Simulation summary

Formula	Symmetry	Method	Result
NbHfSrKO6	F-43m, no. 216	r²SCAN	unit cell volume (40 atoms) 535.2 Å³
SnRb2As2	Ibam, no. 72	PET-MAD-S 1.6 (machine-learned potential)	cell volume 740.5 Å³; number of formula units Z 4
GeSi5C5Sn	Pmm2	SevenNet-l3i5 (machine-learned potential)	unit-cell volume (12 atoms) 155.4 Å³
GeO2	C2/c, no. 15	GGA-PBEsol	unit cell volume (Z = 8) 374.7 Å³; volume per atom 15.61 Å³
CoTiH6	R-3m, no. 166	r²SCAN	volume of the unit cell (hexagonal axes) 141.1 Å³; number of atoms in the cell 24
NbTiC2	R3m, no. 160	vdW-DF3-opt2	unit cell volume (hexagonal axes, 12 atoms) 130.2 Å³
rock-salt GeSe	Fm-3m	LDA	cell volume 167.8 Å³; number of atoms in the cell 8; volume per atom 20.97 Å³
RuIn8Cd7Cs8F48	Cm, no. 8	PBE0	conventional cell volume 2676 Å³; number of formula units Z 2; volume per atom 18.58 Å³
BiKCs2	F-43m, no. 216	r²SCAN	unit cell volume 753.3 Å³; number of formula units Z 4
Bi3In2Au6Sb	Pm, no. 6	r²SCAN	unit cell volume (Z = 1) 292.0 Å³; volume per atom 24.33 Å³
WC-type NbN	P-6m2	SCAN	unit cell volume (2 atoms) 21.62 Å³
PtBaSi3	I4mm, no. 107	r²SCAN	conventional cell volume 197.2 Å³; number of atoms in the cell 10; volume per atom 19.72 Å³